DFT results

At the r2SCAN+rVV10, harmonic, at constant volume level, Li3Zn2Sn4 (P63/mmc) shows a molar heat capacity at constant volume at 298 K (harmonic, r²SCAN) of 211.5 J/(mol K).
At the r²SCAN level, tetragonal WFePd4 (P4/mmm, #123) shows an energy above the hull (EAH) of 35 meV atom⁻¹, a crystal binding energy relative to isolated atoms of 4.93 eV/atom, a total density of states (TDOS) at EF of 0.59 per eV per atom, a band-structure Sommerfeld coefficient γ_band of 8.34 mJ/(mol K²), a density ρ of 12.62 g/cm³ and a spin-orbit-corrected formation energy per atom of -0.086 eV/atom.
At the PBEsol+DMFT at 600 K with a fixed double counting level, Ti3ZnC2 (P63/mmc) shows a magnetic-ion character at the poorer band edge in DMFT, set to 0 if gapless or if a wide band determines the gap of 0.00 % and an electronic heat capacity coefficient by DMFT of 6.12 mJ/(mol K²).
According to PBEsol+DMFT, LiVIrAl (F-43m) has a coefficient of the T-linear term in the electronic heat capacity of 0.588 mJ/(mol K²).
According to r2SCAN+U+rVV10, monoclinic MoOCl3 (P21/c, #14) has a CV at 50 K of 35.0 J/(mol K), a CV at 100 K of 68.0 J/(mol K), a CV at 200 K of 98.0 J/(mol K), a CV at 298 K of 108.5 J/(mol K), a CV at 600 K of 119.0 J/(mol K) and a CV at 1000 K of 122.5 J/(mol K).
At the PET-OMAD-S (machine-learned potential) level, ZrSc2Al9 (P-3m1) shows a mean coefficient of linear thermal expansion at T = 300 K of 14.74 ×10⁻⁶ K⁻¹, an average Grüneisen parameter at 300 K of 1.757, a heat capacity at constant pressure (300 K) of 274.9 J/(mol K) and a S at 298.15 K of 293.8 J/(mol K).
According to PBEsol+DMFT, cubic CoNi (Pm-3m, #221) has a coefficient of the T-linear term in the electronic heat capacity of 56.54 mJ/(mol K²).
According to r²SCAN, orthorhombic GdIrSi (Pnma, #62) has an energy above the hull (EAH) of 10 meV atom⁻¹, a crystal binding energy relative to isolated atoms of 6.33 eV/atom, a total density of states (TDOS) at EF of 0.33 per eV per atom, a band-structure Sommerfeld coefficient γ_band of 2.34 mJ/(mol K²), a density ρ of 11.51 g/cm³ and a spin-orbit-corrected formation energy per atom of -1.055 eV/atom.
At the r2SCAN, harmonic level, Pr2ZnNiO6 (P21/c) (element: Ni) shows a ratio of the frequencies just above and just below the lowest phonon gap in r2SCAN (1 for a gapless spectrum) of 1.02, a zero-point energy (r2SCAN) of 61.2 meV atom⁻¹, a r2SCAN phonon entropy Sph(298 K) of 206 J/(mol K), a Ni phonon band center from r2SCAN of 362 1/cm, a ⟨F⟩_Ni (r²SCAN) of 535 N/m and a one-dimensional root-mean-square displacement of nickel at 0 K from r2SCAN of 0.0322 Å.
According to r²SCAN, orthorhombic CaYPtSi3 (Imm2, #44) has an energy above the hull (EAH) of 80 meV atom⁻¹, a crystal binding energy relative to isolated atoms of 5.20 eV/atom, a total density of states (TDOS) at EF of 0.50 per eV per atom, a band-structure Sommerfeld coefficient γ_band of 7.02 mJ/(mol K²), a density ρ of 5.74 g/cm³ and a spin-orbit-corrected formation energy per atom of -0.882 eV/atom.
At the PBEsol+DMFT level, Mn3Ge (Pm-3n) shows a coefficient of the T-linear term in the electronic heat capacity of 47.36 mJ/(mol K²). Experimentally, Mn3Ge (phase not stated) has a Sommerfeld coefficient of 22.48 mJ/(mol K²) (single crystal, fit over 2-15 K, low-temperature specific heat).
At the r²SCAN level, orthorhombic LuSn2 (Cmcm, #63) shows an energy above the hull (EAH) of 0.0 meV atom⁻¹, a crystal binding energy relative to isolated atoms of 4.12 eV/atom, a total density of states (TDOS) at EF of 0.37 per eV per atom, a band-structure Sommerfeld coefficient γ_band of 2.64 mJ/(mol K²), a density ρ of 9.13 g/cm³ and a spin-orbit-corrected formation energy per atom of -0.506 eV/atom.